Compound & Symmetry & Functional & Result \\
\hline
VRh2Al3 & No. 123 & r2SCAN meta-GGA & interband ε2 (0.5 eV) 32; interband ε2 (0.75 eV) 29; interband ε2 (1 eV) 21; interband ε2 (1.25 eV) 22; interband ε2 (1.5 eV) 25; interband ε2 (2 eV) 21 \\
TiNi2Pd & P4/mmm & r2SCAN meta-GGA & interband ε2 (3 eV) 26; interband ε2 (5 eV) 7.8 \\